* CoGa3(001) [P42/mnm] on Li3TaO4(001) [C2/c]: r2SCAN+rVV10 shortest distance across 1.99 Å, interface dipole 0.92 eV
* Nb2CoSi2 (space group Immm, No. 71): r²SCAN interband ε2 (3 eV) 16, interband ε2 (5 eV) 9.9
* TaNiP2 (space group Pnma, No. 62): r²SCAN interband ε2 (3 eV) 14, interband ε2 (5 eV) 14
* Sc3RhGaAl2Si2 (space group Amm2, No. 38): r²SCAN elastic constant (C11) 217 GPa, elastic constant (C12) 73.0 GPa, elastic constant (C13) 78.4 GPa, elastic constant (C22) 215 GPa, elastic constant (C23) 58.3 GPa, elastic constant (C33) 211 GPa
* CdZn4Se5 (space group I-4m2, No. 119), H_i, in the growth regime where the defect forms most readily: r2SCAN with HSE06 band edges formation energy with Fermi level in mid gap 1.82 eV
* K2LiGaF6 (space group Fm-3m, No. 225), Vac_F: r2SCAN with HSE06 band edges emission width at 300 K (hole capture at charge 0) 0.92 eV
* Ca2Zr3O8 (space group C2/m): r²SCAN (remark: without LO-TO splitting) top optical phonon 644 cm-1
* CrNi5Al6 (space group Cmmm, No. 65): r²SCAN largest spin moment within a sphere 3.03 μB
* Na3SbO3 (space group I-43m, No. 217), Te_Sb, in the growth regime where the defect forms most readily: r2SCAN with HSE06 band edges formation energy with Fermi level at valence band top (charge +1) -0.15 eV, formation energy with Fermi level at valence band top (charge 0) 2.56 eV, formation energy with Fermi level at valence band top (charge -1) 6.09 eV, formation energy with Fermi level at valence band top (charge -2) 10.18 eV, formation energy with Fermi level at valence band top (charge -3) 14.88 eV
* K2NaTa3O9 (space group P-3m1, No. 164): MACE-MPA-0+D3(BJ) (machine-learned potential) energy of formation -2.87 eV/atom
* VCoSi (space group P21/m, No. 11): r²SCAN nearest neighbours (Co–Si) 2.23 Å, nearest neighbours (V–Si) 2.48 Å
* Ca2MnRh3Ge4 (space group P-4m2): r²SCAN energy of formation -0.66 eV/atom
* Sc2CoGaSe (space group P4/nmm, No. 129): r²SCAN electrons per atom (filled shells, Sc 3d) 1.9, band centre from the Fermi level (filled shells, Sc 3d) -2.42 eV, electrons per atom (filled shells, Co 3d) 7.8, band centre from the Fermi level (filled shells, Co 3d) -1.96 eV, electrons per atom (filled shells, Ga 4s) 1.3, band centre from the Fermi level (filled shells, Ga 4s) -6.88 eV
* Ga5Si (space group C2/c, No. 15): r²SCAN density 5.49 g/cm³, energy above competing phases 192 meV/atom, cohesive energy 2.95 eV/atom, states at Fermi level 0.29 per eV per atom
* a-In35.8Si3.5O60.7: r2SCAN+rVV10 (remark: a learned potential made the glass) Cahill-Pohl minimum thermal conductivity at 300 K 0.88 W/(m K), Cahill-Pohl minimum thermal conductivity at high temperature 0.98 W/(m K), longitudinal speed of sound 4.93 km/s, transverse speed of sound 2.45 km/s
* Cs2NaTaTe4 (space group I-42m, No. 121): TM mean electron mass 0.67 m_e